DFT results

We ran DFT-r2SCAN on La2AgSn2 (space group P4/mbm) and found that its formation energy relative to the convex hull is 123 meV/atom, its E_coh is 4.13 eV/atom, its total density of states (TDOS) at E_F is 0.60 per eV per atom, its bare electronic specific heat coefficient γ is 7.10 mJ/(mol K²), its ρ is 7.08 g/cm³ and its formation energy per atom including spin-orbit coupling is -0.681 eV/atom.
When LiPaSe2 (space group R-3m) is calculated with DFT-r2SCAN, the formation energy relative to the convex hull is 38 meV/atom, the E_coh is 4.75 eV/atom, the total density of states (TDOS) at E_F is 0.47 per eV per atom, the bare electronic specific heat coefficient γ is 4.44 mJ/(mol K²), the ρ is 7.11 g/cm³ and the formation energy per atom including spin-orbit coupling is -1.493 eV/atom.
We ran DFT-r2SCAN on NiIrZn2 (space group P4/mmm) and found that its formation energy relative to the convex hull is 0.0 meV/atom, its E_coh is 3.94 eV/atom, its total density of states (TDOS) at E_F is 0.30 per eV per atom, its bare electronic specific heat coefficient γ is 2.80 mJ/(mol K²), its ρ is 12.49 g/cm³ and its formation energy per atom including spin-orbit coupling is -0.246 eV/atom.
When Mg2RuIn (space group Immm) is calculated with DFT-r2SCAN, the formation energy relative to the convex hull is 48 meV/atom, the E_coh is 3.14 eV/atom, the total density of states (TDOS) at E_F is 0.25 per eV per atom, the bare electronic specific heat coefficient γ is 2.40 mJ/(mol K²) and the ρ is 6.17 g/cm³.
We ran r2SCAN, harmonic, at constant volume on Cu3InO6 (space group R-3) and found that its harmonic heat capacity at 298 K by r2SCAN is 190 J/(mol K).
We ran PBEsol+DMFT on TiAlB4 (space group P6/mmm) (+3% biaxial strain in the (11-20) plane) and found that its γ_el is 3.228 mJ/(mol K²).
When RuNbO5 (space group P21/c) is calculated with PET-OMat, harmonic, at constant volume, on a structure that the potential relaxed and DFT didn't, the MLIP harmonic C_V(298 K) is 133.0 J/(mol K).
When amorphous Fe40B35Co25 is calculated with DFT-r2SCAN (remark: a learned potential made the glass), the vibrational entropy at 300 K is 2.57 k_B per atom and the phonon zero-point energy is 59.4 meV/atom.
When Ca4SbNTe (space group Cmcm) is calculated with r2SCAN+rVV10, the vibrational entropy S_vib at T = 50 K is 23.8 J/(mol K), the vibrational entropy S_vib at T = 100 K is 78.4 J/(mol K), the vibrational entropy S_vib at T = 200 K is 167.3 J/(mol K), the vibrational entropy S_vib at T = 298 K is 229.6 J/(mol K), the vibrational entropy S_vib at T = 600 K is 345.8 J/(mol K) and the vibrational entropy S_vib at T = 1000 K is 434.0 J/(mol K).
When ErFe6Sn6 (space group Cmcm) is calculated with DFT-r2SCAN, the formation energy relative to the convex hull is 62 meV/atom, the total density of states (TDOS) at E_F is 0.39 per eV per atom, the bare electronic specific heat coefficient γ is 12.0 mJ/(mol K²), the ρ is 8.92 g/cm³ and the total magnetization excluding 4f moments is 0.00 μB per formula unit.
We ran DFT-r2SCAN on HfGa2 (space group I41/amd) and found that its C_V at 50 K is 24.9 J/(mol K), its C_V at 100 K is 52.5 J/(mol K), its C_V at 200 K is 67.8 J/(mol K), its C_V at 298 K is 71.7 J/(mol K), its C_V at 600 K is 74.1 J/(mol K) and its C_V at 1000 K is 74.4 J/(mol K).
We ran DFT-r2SCAN on Cr3Si-type Nb3Pt and found that its coefficient of linear expansion at 300 K averaged over the three principal axes is 6.413 ×10⁻⁶ K⁻¹, its Grüneisen parameter at 300 K is 1.769, its heat capacity C_p at 300 K is 99.36 J/(mol K) and its standard entropy at 298.15 K is 145.12 J/(mol K).
When Co2CrSi (space group Fm-3m) is calculated with DFT-r2SCAN, the formation energy relative to the convex hull is 0.0 meV/atom, the E_coh is 4.72 eV/atom, the total density of states (TDOS) at E_F is 0.51 per eV per atom, the bare electronic specific heat coefficient γ is 4.80 mJ/(mol K²) and the ρ is 7.53 g/cm³.
When Mg4IrPtSn2 (space group P-6m2) is calculated with DFT-r2SCAN, the formation energy relative to the convex hull is 0.0 meV/atom, the E_coh is 3.81 eV/atom, the total density of states (TDOS) at E_F is 0.16 per eV per atom, the bare electronic specific heat coefficient γ is 2.96 mJ/(mol K²), the ρ is 7.75 g/cm³ and the formation energy per atom including spin-orbit coupling is -0.532 eV/atom.
When YMgAl4 (space group Immm) is calculated with DFT-r2SCAN, the formation energy relative to the convex hull is 37 meV/atom, the E_coh is 3.65 eV/atom, the total density of states (TDOS) at E_F is 0.35 per eV per atom, the bare electronic specific heat coefficient γ is 4.92 mJ/(mol K²) and the ρ is 3.08 g/cm³. Experimentally, YMgAl4 (MgZn2 type, P63/mmc) has a density of 3.48 g/cm³ (X-ray density, X-ray diffraction).
When LiNbO3-type PbZnO3 (space group R3c) is calculated with DFT-r2SCAN, the C_V at 50 K is 20.5 J/(mol K), the C_V at 100 K is 48.0 J/(mol K), the C_V at 200 K is 85.0 J/(mol K), the C_V at 298 K is 102.5 J/(mol K), the C_V at 600 K is 118.5 J/(mol K) and the C_V at 1000 K is 122.5 J/(mol K).
When Pd4Cu3Te (space group Fmmm) is calculated with DFT-r2SCAN, the formation energy relative to the convex hull is 62 meV/atom, the E_coh is 3.94 eV/atom, the total density of states (TDOS) at E_F is 0.41 per eV per atom, the bare electronic specific heat coefficient γ is 7.76 mJ/(mol K²), the ρ is 10.61 g/cm³ and the formation energy per atom including spin-orbit coupling is -0.139 eV/atom.
We ran a learned potential, harmonic, on a structure that the potential relaxed and DFT didn't on Cu2GeTeS2 (space group Imm2) and found that its MLIP ratio of the top to the bottom of the first phonon gap (1 if gapless) is 1.19, its zero-point energy from a machine-learned potential is 34.3 meV/atom and its vibrational contribution to the entropy at T = 298 K (ML potential) is 204.0 J/(mol K).
When a (001) thin film of Ti5Ru6As (about 13 Å thick (on the ordered crystal's own axes)) is calculated with PBEsol+DMFT, the γ_el is 18.90 mJ/(mol K²).
We ran DFT-r2SCAN on CaIrIn3Ga (space group Pmma) and found that its formation energy relative to the convex hull is 49 meV/atom, its E_coh is 3.67 eV/atom, its total density of states (TDOS) at E_F is 0.19 per eV per atom, its bare electronic specific heat coefficient γ is 2.76 mJ/(mol K²), its ρ is 8.08 g/cm³ and its formation energy per atom including spin-orbit coupling is -0.456 eV/atom.
We ran DFT-r2SCAN on Ti10ZnSb5 (space group I422) and found that its formation energy relative to the convex hull is 0.0 meV/atom, its E_coh is 4.38 eV/atom, its total density of states (TDOS) at E_F is 0.82 per eV per atom, its bare electronic specific heat coefficient γ is 30.9 mJ/(mol K²), its ρ is 6.64 g/cm³ and its formation energy per atom including spin-orbit coupling is -0.559 eV/atom.
When Ca3Ag4Si3 (space group Amm2) is calculated with PET-MAD, harmonic, on a structure that the potential relaxed and DFT didn't, the MLIP ratio of the top to the bottom of the first phonon gap (1 if gapless) is 1, the zero-point energy from a machine-learned potential is 30.1 meV/atom and the vibrational contribution to the entropy at T = 298 K (ML potential) is 348 J/(mol K).
We ran DFT-r2SCAN on Ca4GeSb (space group C2/c) and found that its formation energy relative to the convex hull is 102 meV/atom, its E_coh is 3.25 eV/atom, its total density of states (TDOS) at E_F is 0.23 per eV per atom, its bare electronic specific heat coefficient γ is 3.30 mJ/(mol K²), its ρ is 3.12 g/cm³ and its formation energy per atom including spin-orbit coupling is -0.792 eV/atom.
We ran DFT-r2SCAN on potassium bismuth double tungstate (KBiW2O8) (space group C2/c) and found that its vibrational entropy S_vib at T = 50 K is 31 J/(mol K), its vibrational entropy S_vib at T = 100 K is 91 J/(mol K), its vibrational entropy S_vib at T = 200 K is 198 J/(mol K), its vibrational entropy S_vib at T = 298 K is 282 J/(mol K), its vibrational entropy S_vib at T = 600 K is 462 J/(mol K) and its vibrational entropy S_vib at T = 1000 K is 607 J/(mol K).
When SnGeTeSe (space group R3m) is calculated with r2SCAN+rVV10, the formation energy relative to the convex hull is 91 meV/atom, the E_coh is 3.37 eV/atom, the total density of states (TDOS) at E_F is 0.06 per eV per atom, the bare electronic specific heat coefficient γ is 0.60 mJ/(mol K²), the ρ is 5.49 g/cm³ and the formation energy per atom including spin-orbit coupling is -0.176 eV/atom.
When B2 PdBe (space group Pm-3m) is calculated with DFT-r2SCAN, the formation energy relative to the convex hull is 0.0 meV/atom, the E_coh is 4.53 eV/atom, the total density of states (TDOS) at E_F is 0.46 per eV per atom, the bare electronic specific heat coefficient γ is 2.20 mJ/(mol K²) and the ρ is 8.62 g/cm³. Experiment gives it a density of 8.54 g/cm³ (X-ray density).
We ran DFT-r2SCAN on LaPd2Au (space group Pmma) and found that its formation energy relative to the convex hull is 22 meV/atom, its E_coh is 4.68 eV/atom, its total density of states (TDOS) at E_F is 0.27 per eV per atom, its bare electronic specific heat coefficient γ is 2.56 mJ/(mol K²), its ρ is 11.06 g/cm³ and its formation energy per atom including spin-orbit coupling is -0.797 eV/atom.
When La2AgO4 (space group I4/mmm) is calculated with DFT-r2SCAN, the formation energy relative to the convex hull is 0.0 meV/atom, the E_coh is 5.89 eV/atom, the total density of states (TDOS) at E_F is 0.08 per eV per atom, the bare electronic specific heat coefficient γ is 1.26 mJ/(mol K²) and the ρ is 7.00 g/cm³.
We ran DFT-r2SCAN on VPd12Te3 (space group P4/mmm) and found that its formation energy relative to the convex hull is 93 meV/atom, its E_coh is 3.98 eV/atom, its total density of states (TDOS) at E_F is 0.94 per eV per atom, its bare electronic specific heat coefficient γ is 35.4 mJ/(mol K²), its ρ is 10.88 g/cm³ and its formation energy per atom including spin-orbit coupling is -0.181 eV/atom.
When EuCuSF (space group P4/nmm) is calculated with DFT-r2SCAN, the vibrational entropy S_vib at T = 50 K is 18.0 J/(mol K), the vibrational entropy S_vib at T = 100 K is 50.8 J/(mol K), the vibrational entropy S_vib at T = 200 K is 102.8 J/(mol K), the vibrational entropy S_vib at T = 298 K is 138.8 J/(mol K), the vibrational entropy S_vib at T = 600 K is 206.0 J/(mol K) and the vibrational entropy S_vib at T = 1000 K is 256.4 J/(mol K).
We ran DFT-PBEsol on ScTiAl6 (space group Fm-3m) and found that its coefficient of linear expansion at 300 K averaged over the three principal axes is 12.12 ×10⁻⁶ K⁻¹, its Grüneisen parameter at 300 K is 1.601, its heat capacity C_p at 300 K is 181.68 J/(mol K) and its standard entropy at 298.15 K is 184.24 J/(mol K).
We ran r2SCAN+rVV10 on Ag6TcBr12 (space group R-3) and found that its formation energy relative to the convex hull is 26 meV/atom, its E_coh is 2.70 eV/atom, its total density of states (TDOS) at E_F is 0.40 per eV per atom, its bare electronic specific heat coefficient γ is 17.9 mJ/(mol K²) and its ρ is 5.60 g/cm³.